As3Cd4Cs in P-43m, cubic / r²SCAN / volume of the unit cell: 265.4 Å³ / number of formula units Z: 1